Computed values

* YCaS2 in I41/amd: r²SCAN volume of the unit cell (16 atoms) 348.8 Å³
* α-PtTi: OFR2 volume of the unit cell (Z = 2) 60.84 Å³
* Sr3PCl3 in Pm-3m: PET-OMat-S+D3(BJ) (machine-learned potential) volume of the unit cell (Z = 1) 214.3 Å³
* CdCaBaTe3 in Cmcm: r²SCAN volume of the unit cell (Z = 4) 843.3 Å³
* InGa5As6 in Cm: PET-MAD-S 1.6 (machine-learned potential) cell volume 570.3 Å³, number of formula units Z 2
* Zn6Au2Ag in C2/m: r²SCAN volume of the conventional unit cell 297.0 Å³, number of formula units Z 2
* Al2Tl2SSe3 in P3m1: PBE+D3(BJ) unit-cell volume 209.3 Å³, number of formula units Z 1
* UPt3Rb2Se6 in Fmmm: r2SCAN+rVV10 unit-cell volume (96 atoms) 2610 Å³
* Sn2Mg4Ca in R-3m: r²SCAN unit cell volume (hexagonal axes) 518.3 Å³, number of formula units Z 3
* HgGe2O5 in P-1: r²SCAN cell volume (Z = 2) 188.6 Å³
* CaMg6V5O12 in Cm: r2SCAN+U conventional cell volume 478.6 Å³, number of formula units Z 2, volume per atom 9.970 Å³
* BeHg6S2Se5 in R3m: vdW-DF2 volume of the unit cell (hexagonal axes) 1280 Å³, number of atoms in the cell 42, volume per atom 30.47 Å³
* 1T-TiLiSe2: MACE-MPA-0 (machine-learned potential) cell volume (Z = 1) 74.48 Å³, volume per atom 18.62 Å³
* SnPb2Se3 in P-3m1: PW91 volume of the conventional unit cell (Z = 1) 175.1 Å³, volume per atom 29.18 Å³
* MoGaLi2O4 in Cc: r2SCAN+U cell volume (Z = 4) 305.9 Å³
* CoMn2Ca3Si3 in C2/m: r²SCAN unit cell volume 721.1 Å³, number of atoms in the cell 36
* NbKSe2 in P63/mmc: PET-OMAD-S (machine-learned potential) unit cell volume 177.4 Å³, number of atoms in the cell 8, volume per atom 22.18 Å³
* MgHg2S3 in Imm2: r²SCAN unit cell volume (12 atoms) 297.8 Å³
* WMnAl in I4mm: HSE06 volume of the conventional unit cell (Z = 2) 80.06 Å³, volume per atom 13.34 Å³
* Sn2GeSi21 in Cm: PBEsol conventional cell volume (Z = 2) 1015 Å³
* PoTeSe4 in P2/m: LDA cell volume 322.3 Å³, number of formula units Z 2, volume per atom 26.86 Å³
* CdZnO2 in Pmc21: LDA unit cell volume 107.5 Å³, number of formula units Z 2
* Hf2S3 in C2/m: optPBE-vdW cell volume 400.0 Å³, number of atoms in the cell 20
* Pt3Zr3Sc2 in P63/mcm: r²SCAN cell volume 312.6 Å³, number of atoms in the cell 16
* VTa2C3 in P-3m1: r²SCAN volume of the conventional unit cell (Z = 1) 62.94 Å³, volume per atom 10.49 Å³
* AuGdBaSe3 in Cmcm: r2SCAN+rVV10 unit cell volume (24 atoms) 640.3 Å³
* AlGe3N5 in C2/m: r²SCAN volume of the unit cell (108 atoms) 1284 Å³
* SbTe2 in P-3m1: optB86b-vdW cell volume (Z = 1) 95.19 Å³
* Ta2NbPO10 in Cm: PBEsol unit cell volume 321.2 Å³, number of atoms in the cell 28
* Cu4AgNa3O8 in Pmm2: r2SCAN+U conventional cell volume (Z = 1) 207.2 Å³, volume per atom 12.95 Å³
* Ba3CoTc2O9 in C2/m: r2SCAN+U conventional cell volume 394.2 Å³, number of atoms in the cell 30, volume per atom 13.14 Å³
* PtCoSi4 in P4/mmm: r²SCAN volume of the conventional unit cell (6 atoms) 84.48 Å³